Calculated properties

With DFT-r2SCAN, we obtain for Sr2InAlO5 (Cmc21) an average Bader volume per Sr atom of 16.1 Å^3, an average Bader volume per In atom of 12.1 Å^3, an average Bader volume per Al atom of 3.7 Å^3 and an average Bader volume per O atom of 15.2 Å^3.

Calculations on Th(C2O4)2·4H2O (C2/c) with r²SCAN+rVV10 yield an average Bader volume per Th atom of 16.5 Å^3, an average Bader volume per H atom of 1.8 Å^3, an average Bader volume per C atom of 5.3 Å^3 and an average Bader volume per O atom of 16.3 Å^3.

Calculations on CaGa4Al (P6/mmm) with DFT-r2SCAN yield an average Bader volume per Ca atom of 14.1 Å^3, an average Bader volume per Ga atom of 21.2 Å^3 and an average Bader volume per Al atom of 15.2 Å^3.

Calculations on GdUTe6 (Amm2) with r²SCAN+rVV10 yield an average Bader volume per Gd atom of 18.4 Å^3, an average Bader volume per U atom of 22.3 Å^3 and an average Bader volume per Te atom of 33.9 Å^3.

Calculations on Sc2Co3Ir (R-3m) with DFT-r2SCAN yield an average Bader volume per Sc atom of 10.6 Å^3, an average Bader volume per Co atom of 14.3 Å^3 and an average Bader volume per Ir atom of 23.1 Å^3.

With DFT-r2SCAN, we obtain for Cu3Ag4 (I4mm) an average Bader volume per Cu atom of 12.3 Å^3 and an average Bader volume per Ag atom of 16.7 Å^3.

Calculations on Fr2CuAsBr6 (Fm-3m) with r²SCAN+rVV10 yield an average Bader volume per Fr atom of 38.8 Å^3, an average Bader volume per Cu atom of 12.9 Å^3, an average Bader volume per As atom of 16.8 Å^3 and an average Bader volume per Br atom of 32.7 Å^3.

With r²SCAN+rVV10, we obtain for C18H13NO4 (P-1) an average Bader volume per C atom of 9.6 Å^3, an average Bader volume per H atom of 5.9 Å^3, an average Bader volume per O atom of 16.9 Å^3 and an average Bader volume per N atom of 12.0 Å^3.

Calculations on C32H30Si2 (P-1) with r²SCAN+rVV10 yield an average Bader volume per Si atom of 4.4 Å^3, an average Bader volume per C atom of 12.1 Å^3 and an average Bader volume per H atom of 7.1 Å^3.

Calculations on Li2IrF6 (P4_2/mnm) with DFT-r2SCAN yield an average Bader volume per Li atom of 2.9 Å^3, an average Bader volume per Ir atom of 12.1 Å^3 and an average Bader volume per F atom of 13.3 Å^3.

With DFT-r2SCAN, we obtain for K4AmNb5O15 (C2/m) an average Bader volume per K atom of 15.7 Å^3, an average Bader volume per Am atom of 18.8 Å^3, an average Bader volume per Nb atom of 9.2 Å^3 and an average Bader volume per O atom of 12.9 Å^3.

Calculations on SrIrAl2 (R-3m) with DFT-r2SCAN yield an average Bader volume per Sr atom of 21.1 Å^3, an average Bader volume per Ir atom of 46.4 Å^3 and an average Bader volume per Al atom of 11.4 Å^3.

Calculations on LaMg2Cu2Sn2 (R-3m) with DFT-r2SCAN yield an average Bader volume per La atom of 24.1 Å^3, an average Bader volume per Mg atom of 7.5 Å^3, an average Bader volume per Cu atom of 21.1 Å^3 and an average Bader volume per Sn atom of 36.2 Å^3.

With r²SCAN+U+rVV10, we obtain for TlCrBr2F (P4/mmm) an average Bader volume per Tl atom of 28.6 Å^3, an average Bader volume per Cr atom of 11.6 Å^3, an average Bader volume per Br atom of 31.3 Å^3 and an average Bader volume per F atom of 14.6 Å^3.

With DFT-r2SCAN, we obtain for ScCo4Sn6 (I-42m) an average Bader volume per Sc atom of 12.8 Å^3, an average Bader volume per Co atom of 14.3 Å^3 and an average Bader volume per Sn atom of 22.0 Å^3.

With r²SCAN+rVV10, we obtain for CuP2Se (Pbca) an average Bader volume per Cu atom of 13.7 Å^3, an average Bader volume per P atom of 17.0 Å^3 and an average Bader volume per Se atom of 27.9 Å^3.

With DFT-r2SCAN, we obtain for LiScNiGe (F-43m) an average Bader volume per Li atom of 3.1 Å^3, an average Bader volume per Sc atom of 11.1 Å^3, an average Bader volume per Ni atom of 17.2 Å^3 and an average Bader volume per Ge atom of 23.0 Å^3.

Calculations on HfPd12In3 (P4/mmm) with DFT-r2SCAN yield an average Bader volume per Hf atom of 12.2 Å^3, an average Bader volume per Pd atom of 16.6 Å^3 and an average Bader volume per In atom of 14.7 Å^3.

With DFT-r2SCAN, we obtain for RuIrGe2 (Pmc2_1) an average Bader volume per Ru atom of 15.8 Å^3, an average Bader volume per Ir atom of 18.2 Å^3 and an average Bader volume per Ge atom of 12.8 Å^3.

With DFT-r2SCAN, we obtain for Ca3PdCu8 (R3m) an average Bader volume per Ca atom of 12.8 Å^3, an average Bader volume per Pd atom of 21.0 Å^3 and an average Bader volume per Cu atom of 16.1 Å^3.

With DFT-r2SCAN, we obtain for Y14Ge4O29F5 (P1) an average Bader volume per Y atom of 12.4 Å^3, an average Bader volume per Ge atom of 8.3 Å^3, an average Bader volume per O atom of 15.4 Å^3 and an average Bader volume per F atom of 14.6 Å^3.

Calculations on Cs3Nd2SmS6 (C2/m) with r²SCAN+rVV10 yield an average Bader volume per Cs atom of 36.3 Å^3, an average Bader volume per Nd atom of 19.4 Å^3, an average Bader volume per Sm atom of 18.2 Å^3 and an average Bader volume per S atom of 33.5 Å^3.

With DFT-r2SCAN, we obtain for Sm2Tl (Pmmn) an average Bader volume per Sm atom of 24.4 Å^3 and an average Bader volume per Tl atom of 40.4 Å^3.

Calculations on L12 Ni3Cu with DFT-r2SCAN yield an average Bader volume per Ni atom of 10.8 Å^3 and an average Bader volume per Cu atom of 10.5 Å^3.